When cubic NaBi2Sb3O11 (No. 201) is calculated with r2SCAN, the electron Fröhlich coupling constant α is 4.34, the large electron polaron binding energy is 220.2 meV, the hole Fröhlich coupling constant α is 7.88, the mean LO-phonon energy E_LO is 48 meV and the high-frequency relative permittivity used in polaron modelling is 4.44.